Calculated properties

Ni₂SrP₂ (space group I4/mmm), dilute Al impurity by r2SCAN (remark: it replaces Ni) -> solution energy referenced to the solute chemical potential at saturation 0.88 eV, relaxation volume ΔV_rel 3.3 Å³ per solute atom
orthorhombic nickel germanide (space group Pnma), dilute Bi impurity by r2SCAN (remark: it replaces Ge) -> solution energy referenced to the solute chemical potential at saturation 1.38 eV, relaxation volume ΔV_rel 11.7 Å³ per solute atom
Ru₃Ta (space group P-6m2), dilute Te impurity by r2SCAN (remark: it replaces Ta) -> solution energy referenced to the solute chemical potential at saturation 0.29 eV, relaxation volume ΔV_rel 2.4 Å³ per solute atom
NiCoSi₄ (space group P4/mmm), dilute S impurity by r2SCAN (remark: it replaces Si) -> solution energy referenced to the solute chemical potential at saturation 2.12 eV, relaxation volume ΔV_rel 2.9 Å³ per solute atom
La2Zn6Ge3 (space group P-62m), dilute Ir solute by r2SCAN (remark: it replaces Zn) -> solution energy referenced to the solute chemical potential at saturation 0.43 eV, relaxation volume ΔV_rel 2.2 Å³ per solute atom
Al₉Co₂ (space group P2₁/c), dilute Se impurity by r2SCAN (remark: it replaces Al) -> solution energy referenced to the solute chemical potential at saturation 2.17 eV, relaxation volume ΔV_rel 2.6 Å³ per solute atom
alpha-tungsten carbide, dilute Te impurity by r2SCAN (remark: it replaces W) -> solution energy referenced to the solute chemical potential at saturation 7.02 eV, relaxation volume ΔV_rel 5.2 Å³ per solute atom